Simulation summary

V9O17 (P-1) / r2SCAN / formation energy: -2.65 eV/atom
PbCoPtO6 (P-31c) / r²SCAN+U / on-site magnetic moment m_Co: 0.05 μB / on-site magnetic moment m_Pt: 0.23 μB / on-site magnetic moment m_O: 0.11 μB
ZnGa2S4 (P-42m), gallium-site vacancy, at the defect's most favorable μ limit / r²SCAN with HSE06 band edges (remark: further charges may be stable) / energy of formation for net charge +1 with the electron chemical potential at the VBM: 0.97 eV / energy of formation for net charge 0 with the electron chemical potential at the VBM: 2.40 eV / energy of formation for net charge -1 with the electron chemical potential at the VBM: 3.82 eV / energy of formation for net charge -2 with the electron chemical potential at the VBM: 5.98 eV / energy of formation for net charge -3 with the electron chemical potential at the VBM: 8.18 eV
ZnTe/CdS0.25Se0.75 on ZnTe(001) / HSE06+SOC / conduction band step from ZnTe to CdS0.25Se0.75: -1.36 eV / valence band step from CdS0.25Se0.75 to ZnTe: 0.872 eV / calculated energy gap of ZnTe: 1.99 eV / calculated energy gap of CdS0.25Se0.75: 1.50 eV
Ba2YTaO6 (Fm-3m) / r2SCAN / Pugh's ratio B/G: 1.72 / longitudinal acoustic velocity: 6.17 km s⁻¹ / transverse acoustic velocity: 3.53 km s⁻¹ / average speed of sound: 3.92 km s⁻¹ / T_Debye: 472 K / κ_min: 1.2 W m-1 K-1
LaMnRhSi2 (I-4m2) / r²SCAN+SOC / Rh orbital moment for magnetization along the b axis: 0.002 μB
In15SnBi4 (P4/mmm) / r²SCAN+rVV10 / ε_2^inter(3 eV): 9.4 / ε_2^inter(5 eV): 1.7
VRh3In2 (P4/mmm) / r2SCAN / N_3d(E_F) of V in states/(eV·V atom): 1.14 / N_4d(E_F) of Rh in states/(eV·Rh atom): 0.43 / N_5s(E_F) of In in states/(eV·In atom): 0.024 / N_5p(E_F) of In in states/(eV·In atom): 0.16
YAuS2 (P63/mmc) / r²SCAN+rVV10 (remark: has imaginary modes) / most negative vibrational frequency of the lattice: -12 1/cm / phonon cut-off frequency ν_max: 409 1/cm
ThCr2Si2-type SrPd2Sb2, (101)-oriented surface, terminated by half a layer of Sr, with Pd beneath / r2SCAN / azimuthally averaged tensile surface stress: 0.7 N/m
alpha-TeO2, tellurium-site tin / r²SCAN with HSE06 band edges (remark: further charges may be stable) / emission bandwidth at 300 K for hole capture by a center of charge -1: 0.63 eV
W2RuNi (Pmm2), +2% strain along [001], no Poisson relaxation / r²SCAN-L (remark: doubtful: the average over energy may be far from the value at the Fermi level itself, and can even change the other way) / DOS within ~0.2 eV of E_F: 0.978 states/eV per atom
Ti7Co3 (P63mc) / r2SCAN / unscreened free-carrier plasma energy ħω_p: 1.67 eV / minimum principal-axis bare plasma energy ħω_p,min: 1.56 eV / lowest volume plasmon energy E_p: 17.16 eV / plasmonic quality factor −ε_1/ε_2 at 633 nm: 0.03 / fraction of incident sunlight absorbed by an opaque specimen: 38 % / visible light transmittance of a 10 nm film: 18 %
NiGe (P4/nmm), -4.5% (110) biaxial strain / rVV10 / calculated bandgap: 0.00 eV
interface between RuAl(110) and zircon-type ZrSiO4(100) / r²SCAN+rVV10 / metal–substrate distance: 1.79 angstrom
Ba2Ga2SiO7 (P21) / r2SCAN / electronic contribution to the dielectric constant: 3.09 / ionic dielectric constant: 5.46 / refractive index (RI): 1.76 / n_max − n_min: 0.005 / sub-gap reflectivity R: 0.076 / clamped-ion polarisability: 18.2 Å³ per formula unit
SrMgGe (P4/nmm) / r2SCAN / minimum magnesium–germanium bond distance d_min: 2.82 angstrom / minimum strontium–germanium bond distance d_min: 3.33 angstrom
Au(111)/NaNO3(10-14), fit 2 / r²SCAN+rVV10 (remark: this method failed a lab check: work of separation) / work of separation (WoS): 0.364 J m-2
Na7Ga2P5 (P21/m) / HSE06 / calculated min. direct gap: 1.63 eV / calculated E_g^SOC: 1.48 eV
Pd9NiSn2 (P4/mmm), tin-site aluminum, substituted fraction x = 1/4 / PBEsol (remark: doubtful) / DOS within ~0.4 eV of E_F: 0.978 states/eV per atom / maximum spin magnetic moment on a single atom: 0.686 μB / spin polarisation in the vicinity of the Fermi level: -8.44 %
PdCr2O6 (Pnnm) / r²SCAN+U / DOS effective mass m_d* of the conduction band: 18 m₀ / effective density of states in the conduction band at 300 K: 1.9e+21 cm^-3 / energy offset of the next same-spin conduction band: 0.00 eV / hole effective mass: 4.7 m₀ / DOS effective mass m*_DOS (holes): 4.2 m₀ / N_v at 300 K: 2.1e+20 cm^-3
CuGa(SO4)2 (C2/m), electrons / r²SCAN+SOC / Seebeck coefficient at 300 K and a carrier concentration of 1e+18 cm⁻³: -419 μV/K / Seebeck coefficient at 300 K and a carrier concentration of 1e+19 cm⁻³: -227 μV/K / Seebeck coefficient at 300 K and a carrier concentration of 1e+20 cm⁻³: -76 μV/K
Fr2NaAsF6 (Fm-3m) / r2SCAN / energy above the convex hull: 54 meV atom⁻¹ / density: 5.99 g/cm3 / heat of formation with spin-orbit effects included: -2.640 eV/atom
Ni14RuGa (Amm2) / r2SCAN / formation energy: 0.00 eV/atom